Calculated properties

HSE06 run on Mg5Eu in Cmmm, no. 65 (remark: not the ground state) finished: unit cell volume (12 atoms) = 315.4 Å³, volume per atom = 26.28 Å³
LDA run on K2Se3 in Cmc21 finished: volume of the unit cell = 546.7 Å³, number of formula units Z = 4, volume per atom = 27.34 Å³
HSE06 run on Au3SnNb8C4 in Imm2, no. 44 finished: unit cell volume = 479.9 Å³, number of atoms in the cell = 32
r²SCAN run on In3GaTeSe3 in R3m finished: volume of the conventional unit cell (hexagonal axes) = 745.2 Å³, number of formula units Z = 3
r²SCAN run on Pt2Te3 in R-3m, no. 166 finished: volume of the conventional unit cell (hexagonal axes) = 745.2 Å³, number of atoms in the cell = 30, volume per atom = 24.84 Å³
r²SCAN run on NH4FeS2 in C2/c, no. 15 finished: unit cell volume = 422.4 Å³, number of atoms in the cell = 32
r2SCAN+rVV10 run on zinc-blende ZnS in F-43m finished: unit cell volume (8 atoms) = 155.0 Å³, volume per atom = 19.37 Å³
r²SCAN run on ZnGa2SnN4 in Pmm2 finished: unit cell volume = 100.0 Å³, number of atoms in the cell = 8
r²SCAN run on AgLi3Cs2Cl4I2 in P1, no. 1 finished: cell volume = 387.3 Å³, number of atoms in the cell = 12
r²SCAN run on GaCuPtPd in Pmmm, no. 47 finished: conventional cell volume = 55.40 Å³, number of formula units Z = 1, volume per atom = 13.85 Å³
r²SCAN run on MoYC in C2/m, no. 12 finished: unit cell volume (12 atoms) = 205.9 Å³, volume per atom = 17.16 Å³
r²SCAN run on Li5Mn2AgP4 in I-4 finished: volume of the conventional unit cell (24 atoms) = 391.2 Å³, volume per atom = 16.30 Å³
GGA-PBEsol run on BaSr4 in R-3m finished: unit-cell volume (hexagonal axes, 15 atoms) = 799.3 Å³
r²SCAN run on AlInAsP in P-4m2, no. 115 finished: unit cell volume = 193.8 Å³, number of atoms in the cell = 8
PET-OMAD-S (machine-learned potential) run on ZnMgTe2 in R3m, no. 160 finished: volume of the conventional unit cell (hexagonal axes) = 367.1 Å³, number of formula units Z = 3
GFN1-xTB (tight binding) run on Sn4Si7Ge in Cm, no. 8 finished: volume of the unit cell = 607.0 Å³, number of formula units Z = 2
HSE06+D3 run on RbPS2 in Imma finished: volume of the unit cell (16 atoms) = 429.9 Å³
GGA-PBEsol run on ordered SiTe0.5S1.5 in C2, no. 5 finished: cell volume (12 atoms) = 296.7 Å³
PET-OMat-S+D3(BJ) (machine-learned potential) run on H6InGaN2F6 in Cm, no. 8 finished: unit cell volume (32 atoms) = 324.5 Å³, volume per atom = 10.14 Å³
r2SCAN+rVV10 run on NbOSBr in C2/m, no. 12 finished: unit cell volume = 340.0 Å³, number of atoms in the cell = 16, volume per atom = 21.25 Å³
r2SCAN+rVV10 run on Ba8P5H in I-4, no. 82 finished: volume of the conventional unit cell = 909.2 Å³, number of atoms in the cell = 28, volume per atom = 32.47 Å³
r2SCAN+rVV10 run on Cu3Pd4Sb in Pmma, no. 51 finished: conventional cell volume (Z = 2) = 226.6 Å³, volume per atom = 14.16 Å³
rVV10 run on Si2Se in P21/m, no. 11 finished: cell volume = 139.8 Å³, number of atoms in the cell = 6, volume per atom = 23.30 Å³
r²SCAN run on NiFe in Cm, no. 8 finished: unit cell volume = 135.2 Å³, number of atoms in the cell = 12
HSE06 run on VK2I3F in Immm, no. 71 finished: volume of the conventional unit cell (14 atoms) = 455.7 Å³
SevenNet-l3i5 (machine-learned potential) run on lead sulfate in Pmn21, no. 31 finished: cell volume = 189.6 Å³, number of formula units Z = 2
GGA-PBEsol run on Au2BiScSe4 in Amm2 finished: cell volume (16 atoms) = 422.8 Å³
AM05 run on Al2HgZnSr in Cmcm, no. 63 finished: cell volume V (20 atoms) = 429.5 Å³
AM05 run on Al2Co3Si3O12 in Ia-3d, no. 230 finished: unit cell volume (Z = 8) = 1494 Å³
r²SCAN run on ZrSrO2Se in P4mm, no. 99 finished: volume of the unit cell = 97.88 Å³, number of formula units Z = 1
r2SCAN+SOC run on AlCdAg6 in P4/mmm, no. 123 finished: unit cell volume (Z = 1) = 138.2 Å³, volume per atom = 17.28 Å³
GGA-PBEsol run on Ni2CuAl3 in P3m1 finished: unit cell volume = 76.55 Å³, number of atoms in the cell = 6